DFT results

AuAgCa$_{2}$ [Amm2] / DFT-PBEsol / volume of the conventional unit cell (8 atoms): 200.3 Å³ / volume per atom: 25.04 Å³
ilmenite CdSnO3 [R-3] / DFT-r2SCAN / volume of the conventional unit cell (hexagonal axes): 390.0 Å³ / number of atoms in the cell: 30
AgPdSc [Cmcm] / SevenNet-0 (machine-learned potential) / volume of the conventional unit cell: 215.3 Å³ / number of atoms in the cell: 12
Hg$_{2}$TaTi$_{2}$N$_{2}$ [P$\bar{3}$m1] / DFT-r2SCAN / volume of the conventional unit cell (14 atoms): 205.9 Å³
A15 trivanadium silicide / DFT-PBE / volume of the conventional unit cell: 104.6 Å³ / number of formula units Z: 2
ordered KCl$_{0.5}$Br$_{0.5}$ [R$\bar{3}$m] / AM05 / volume of the conventional unit cell (hexagonal axes, 12 atoms): 412.4 Å³
KSbSe$_{2}$ [P2/c] / PET-OMat-S+D3(BJ) (machine-learned potential) / volume of the conventional unit cell (16 atoms): 503.1 Å³
Sc$_{3}$LuN$_{4}$ [P4/mmm] / r2SCAN-L / volume of the conventional unit cell (8 atoms): 95.26 Å³
Zr$_{3}$Se$_{2}$S [R32] / DFT (LDA) / volume of the conventional unit cell (hexagonal axes): 331.9 Å³ / number of atoms in the cell: 18
ZnIr$_{4}$La$_{2}$Sb$_{3}$ [P$\bar{4}$m2] / DFT-r2SCAN / volume of the conventional unit cell (10 atoms): 209.3 Å³ / volume per atom: 20.93 Å³
chromium monoselenide [P4/nmm] / DFT (LDA) / volume of the conventional unit cell (Z = 2): 70.16 Å³
Al$_{7}$Co$_{2}$Cu$_{2}$ [C2/m] / DFT-PBEsol / volume of the conventional unit cell (22 atoms): 293.2 Å³
Ga$_{5}$ZnIr$_{6}$ [Immm] / DFT-r2SCAN / volume of the conventional unit cell: 329.8 Å³ / number of atoms in the cell: 24
platinum monoboride [P6$_{3}$/mmc] / PBEsol+SOC / volume of the conventional unit cell: 43.34 Å³ / number of atoms in the cell: 4
CoRuWSi$_{3}$ [Pmm2] / DFT-PBEsol / volume of the conventional unit cell: 87.10 Å³ / number of formula units Z: 1 / volume per atom: 14.52 Å³
10H-PbI2 [P3m1] / r2SCAN+D3(BJ) / volume of the conventional unit cell: 644.5 Å³ / number of atoms in the cell: 15
HgNa$_{2}$SiS$_{3}$Se [Cm] / DFT-PBEsol / volume of the conventional unit cell: 367.2 Å³ / number of atoms in the cell: 16 / volume per atom: 22.95 Å³
AgCu$_{2}$Ga [P4/mmm] / DFT-PBEsol / volume of the conventional unit cell: 54.16 Å³ / number of formula units Z: 1 / volume per atom: 13.54 Å³
Pd$_{2}$LuSi$_{2}$ [I4/mmm] / DFT-r2SCAN / volume of the conventional unit cell (Z = 2): 165.1 Å³
GaZnAsS [R3m] / HSE06+D3 / volume of the conventional unit cell (hexagonal axes, 12 atoms): 248.9 Å³
SnVW$_{2}$Se$_{8}$ [P3m1] / r2SCAN+rVV10 / volume of the conventional unit cell: 267.2 Å³ / number of formula units Z: 1
ordered In$_{0.5}$Al$_{0.5}$S [Pnma] / PET-OMat-S (machine-learned potential) / volume of the conventional unit cell: 404.2 Å³ / number of atoms in the cell: 16
elemental manganese [Im$\bar{3}$m] / DFT-PBE (remark: not the ground state) / volume of the conventional unit cell: 21.83 Å³ / number of atoms in the cell: 2
KAuGa2Te4 [I-4] / PET-OMat-S (machine-learned potential) (remark: doubtful: it relaxed to a cell whose proportions differ from the given one's by over 8%) / volume of the conventional unit cell: 558.8 Å³ / number of formula units Z: 2
Mn$_{2}$C [I4$_{1}$/amd] / DFT-r2SCAN / volume of the conventional unit cell (12 atoms): 139.0 Å³
Ag3SbO4 [R3c] / DFT-PBEsol / volume of the conventional unit cell (hexagonal axes): 717.4 Å³ / number of formula units Z: 6 / volume per atom: 14.95 Å³
C10H4N4S2 [P21/c] / r2SCAN+rVV10 / volume of the conventional unit cell: 899.2 Å³ / number of formula units Z: 4 / volume per atom: 11.24 Å³
G-phase Co$_{16}$Hf$_{6}$Ge$_{7}$ / DFT-r2SCAN / volume of the conventional unit cell: 1520 Å³ / number of formula units Z: 4
V$_{3}$Nb$_{2}$Ta$_{2}$N$_{7}$ [C2/m] / DFT-r2SCAN / volume of the conventional unit cell: 280.1 Å³ / number of atoms in the cell: 28 / volume per atom: 10.00 Å³
omega-Ta [P6/mmm] / EAM (force field) / volume of the conventional unit cell: 52.28 Å³ / number of atoms in the cell: 3
FeBi$_{2}$O$_{6}$ [C2] / DFT-r2SCAN / volume of the conventional unit cell: 701.5 Å³ / number of atoms in the cell: 54
Co$_{4}$Mg$_{3}$Ge$_{3}$ [Cm] / DFT-r2SCAN / volume of the conventional unit cell: 847.2 Å³ / number of formula units Z: 6